{"compound": "K2LiPuCl5", "space_group": "#36", "method": "r2SCAN+U", "formation energy per atom [eV atom⁻¹]": -2.2}